At the DFT (r2SCAN) level, Ta3InC2 (space group P6_3/mmc, no. 194) shows a volume per atom of 14.0 A^3/atom.